Calculated properties

CaAuB (No. 187); DFT (LDA); unit cell volume (Z = 1) 51.93 Å³; volume per atom 17.31 Å³
Hf$_{2}$TiN$_{3}$ (No. 71); PET-OMAD-S (machine-learned potential); unit cell volume (Z = 2) 128.8 Å³
CuGa$_{2}$Te$_{3}$I (No. 8); r2SCAN+rVV10; unit cell volume 423.6 Å³; number of formula units Z 2; volume per atom 30.26 Å³
ordered Hf$_{0.5}$Ti$_{0.5}$Br$_{3}$ (No. 162); r2SCAN+D3(BJ); unit cell volume (8 atoms) 234.3 Å³
InAl$_{4}$Sb$_{5}$ (No. 8); DFT (LDA); unit cell volume 593.9 Å³; number of formula units Z 2
IrCu (No. 221); HSE12; unit cell volume 25.55 Å³; number of formula units Z 1; volume per atom 12.77 Å³
Zn3(BO3)2 (Pnnm); r2SCAN+rVV10; unit cell volume (22 atoms) 206.8 Å³
alpha-PbO2-type stannic oxide; DFT-HSE06; unit cell volume 141.5 Å³; number of atoms in the cell 12
Hf3Sb2S3 (P-62m); DFT-PBE; unit cell volume (8 atoms) 184.9 Å³
vacancy-ordered double perovskite cesium hexachlorohafnate; r2SCAN0; unit cell volume 1152 Å³; number of atoms in the cell 36
Co$_{6}$Pt$_{2}$Ni (No. 12); PET-OMat-S (machine-learned potential); unit cell volume 216.4 Å³; number of formula units Z 2
CaIr2O5 (P2/m); DFT-r2SCAN; unit cell volume 915.2 Å³; number of atoms in the cell 80
L12 FePd$_{3}$ (No. 221); DFT-r2SCAN; unit cell volume (Z = 1) 57.52 Å³
CsNaCd$_{3}$O$_{4}$ (No. 8); DFT-HSE06; unit cell volume 317.3 Å³; number of atoms in the cell 18
lithium zinc orthophosphate (No. 62); SevenNet-0 (machine-learned potential); unit cell volume 294.9 Å³; number of atoms in the cell 28; volume per atom 10.53 Å³
CaMg$_{4}$Y (No. 187); DFT-PBEsol; unit cell volume (12 atoms) 316.0 Å³
InAlO$_{3}$ (No. 62); DFT-PBEsol; unit cell volume (Z = 4) 196.5 Å³; volume per atom 9.826 Å³
Ta$_{5}$Os$_{4}$ (No. 12); DFT-PBE; unit cell volume 297.4 Å³; number of formula units Z 2; volume per atom 16.52 Å³
Ga$_{2}$NP (No. 160); DFT-PBEsol; unit cell volume (hexagonal axes) 186.6 Å³; number of atoms in the cell 12
Ga$_{2}$AlAs$_{3}$ (No. 157); PET-OMat-S (machine-learned potential); unit cell volume (Z = 2) 284.6 Å³
TlAlPAs (No. 160); SCAN; unit cell volume (hexagonal axes, 12 atoms) 297.0 Å³
W$_{2}$CuAl (No. 47); DFT (LDA); unit cell volume (4 atoms) 56.39 Å³; volume per atom 14.10 Å³
Pd$_{2}$PtIn$_{3}$ (No. 164); DFT-PBEsol; unit cell volume 103.5 Å³; number of formula units Z 1
Lu$_{4}$ReTe$_{2}$ (No. 166); r2SCAN+rVV10; unit cell volume (hexagonal axes, 21 atoms) 546.4 Å³; volume per atom 26.02 Å³
ScNbNi$_{4}$Al$_{2}$ (No. 187); DFT-HSE06; unit cell volume (Z = 1) 110.7 Å³; volume per atom 13.84 Å³
Sn2SeTe (R-3m); DFT (LDA); unit cell volume (hexagonal axes) 672.0 Å³; number of atoms in the cell 24; volume per atom 28.00 Å³
Ba$_{2}$AuSb (No. 225); HISS+SOC; unit cell volume (16 atoms) 565.4 Å³
Al$_{4}$PAs$_{2}$Sb (No. 6); DFT-PBEsol; unit cell volume (8 atoms) 189.6 Å³; volume per atom 23.70 Å³
Be$_{2}$Ge$_{2}$P$_{3}$Sb (No. 5); PET-OMat-S (machine-learned potential); unit cell volume (16 atoms) 313.2 Å³
Ag$_{3}$VSe$_{4}$ (No. 217); DFT-PBEsol; unit cell volume (Z = 2) 315.1 Å³
HoIr (No. 221); DFT-PBEsol; unit cell volume (Z = 1) 37.94 Å³
Ca$_{3}$Ag$_{2}$ (No. 164); optPBE-vdW; unit cell volume 151.2 Å³; number of atoms in the cell 5